MgTe in P6_3mc was studied in PET-MAD-S 1.6 (machine-learned potential), where its volume of the unit cell equals 270.2 Å³ and its number of formula units Z equals 4.